DFT results

Compound  Symmetry  Functional  States at the Fermi level [per eV per atom]
tetragonal SrScPt  No. 129  r²SCAN  0.98